First-principles data

monoclinic Fe2As3S (Pm, #6) by r2SCAN meta-GGA (remark: metallic, and in good metals electrons carry most of the heat) => ratio of bulk to shear moduli (K/G) 1.19, longitudinal wave speed cL 6.13 km s⁻¹, transverse speed of sound 3.86 km s⁻¹, average elastic wave velocity vm 4.25 km s⁻¹, ΘD 513 K, κL,min 1.3 W/m-K
monoclinic Au2SiS3 (Cc, #9) by DFT (PBEsol) => average electron effective mass 0.39 m0
tetragonal barium iridium oxide (Ba2IrO4) (P4/mmm, #123) by r2SCAN meta-GGA => avg. spin mag. moment per Ir (own + induced) 2.94 μB
hexagonal intermetallic SrGaSn (P63/mmc, #194) by r2SCAN meta-GGA => bulk modulus B 43 GPa
AgVO(AsO4) (P21/c) by r²SCAN+U => DOS effective mass md* of the conduction band 9.8 m0, effective conduction band density of states (300 K) 7.7e+20 per cm³, CB1–CB2 separation within the CBM spin channel 0.00 eV, hole effective mass mp* 6.4 m0, mdh* 6.8 m0, valence band effective density of states Nv at room temperature 4.4e+20 per cm³
Fm-3m Au(100) on I4/m Ga2Te5(121) by r²SCAN+rVV10 (remark: this method failed a lab check: work of separation) => work of separation W_sep 1.21 J/m2
orthorhombic rubidium iron protactinium oxide (RbFePaO4) (Imma, #74) by HSE06 hybrid DFT => calculated minimum direct band gap 3.59 eV, calculated electronic band gap Eg with SOC included 3.51 eV
NaAgZr2F11 (P-1) by r²SCAN and HSE06 => static εr 8
rhombohedral intermetallic YCu2Au4Al (R-3m, #166) by r2SCAN meta-GGA => spectral width of the indefinite-permittivity range 0.00 eV, mean interband ε″ (800–2500 nm) 48
orthorhombic zirconium titanium antimonide (Zr3TiSb2) (Immm, #71) by r2SCAN meta-GGA => logarithmic volume derivative of the magnetic moment 2.43, bulk modulus (K) 115 GPa
tetragonal Ag2BeSiSe4 (I-4, #82), Al dopant on a Si site (AlSi) by r²SCAN with HSE06 band edges => unpaired electron number in the q = 0 state 1, unpaired electron number in the q = -1 state 0.00
SrF2(110) (Fm-3m) on top of BaWO4(001) (I41/a) by r²SCAN+rVV10 => work of separation W_sep 0.682 J/m2, minimum distance across the interface d_min 2.49 Å, interfacial dipole -0.895 eV
orthorhombic CaSi6N8 (Imm2, #44) by r²SCAN+SOC => bandgap (r2SCAN, SOC included) 3.70 eV
orthorhombic intermetallic Ti3Nb (Pmmn, #59), +0.75% shear strain between [100] and [010] by PET-OMat-S (machine-learned potential) => strain energy per atom 0.077 meV per atom, shear stress 0.173 GPa
GeSbBr8 (P-1) by r²SCAN+rVV10 => calculated VBM–CBM gap 0.8 eV
monoclinic aluminum vanadium oxide (Al2V2O7) (C2/c, #15), at 300 K by r²SCAN+U => phonon frequency at 50% of cumulative κ_lat (grain size 100 nm) 118 cm^-1, phonon frequency at 90% of cumulative κ_lat (grain size 100 nm) 381 cm^-1
monoclinic intermetallic Ba2MgIn2Bi4 (C2/m, #12) by r²SCAN+rVV10 => principal component of the electric field gradient at the barium site 1.57 ×10²¹ V/m², ηQ(Ba) 0.69, magnitude of CQ(Ba) 8.99 MHz, position of the highest-frequency peak in the barium NQR spectrum 4.84 MHz, principal component of the electric field gradient at the magnesium site 0.51 ×10²¹ V/m², ηQ(Mg) 0.59
monoclinic intermetallic VMo2Pd8 (C2/m, #12) by r2SCAN meta-GGA => number of 3d electrons per vanadium atom in filled states 3.7, occupied V 3d band center relative to the Fermi level -1.85 eV, number of 4d electrons per molybdenum atom in filled states 5.1, occupied Mo 4d band center relative to the Fermi level -2.57 eV, number of 4d electrons per palladium atom in filled states 9.2, occupied Pd 4d band center relative to the Fermi level -3.19 eV
Y3MgRu2 (P4/mmm) by r2SCAN meta-GGA => average Bader volume of Y 16.8 Å^3, average Bader volume of Mg 28.2 Å^3, average Bader volume of Ru 28.4 Å^3
Hf3CN2 (Immm), dilute Ni solute by r2SCAN meta-GGA => solution enthalpy ΔH_sol of nickel 1.37 eV, enthalpy of solution of Ni at saturation 1.49 eV, Ni solute misfit volume ΔV 0.0 Å^3
orthorhombic lanthanum silver telluride (La5AgTe4) (Immm, #71) by r²SCAN+rVV10 => N(EF) with SOC 0.64 per eV per atom
orthorhombic hafnium molybdenum arsenide (Hf2MoAs6) (C222, #21), on the lattice of Nb2MoAs6 by optB88-vdW => average DOS within approximately ±0.2 eV of the Fermi level 0.658 states/eV per atom
Lu2O3(100) (Ia-3) covered by BP(100) (F-43m) by r²SCAN+rVV10 with HSE06 band edges => band offset VBM(film) − VBM(substrate) 3.45 eV, band offset CBM(film) − CBM(substrate) -0.31 eV
trigonal strontium neptunium titanium oxide (SrNpTiO6) (P-31c, #163) by r2SCAN meta-GGA => shortest Ti–O distance 1.97 Å, shortest Np–O distance 2.06 Å, shortest Sr–O distance 2.55 Å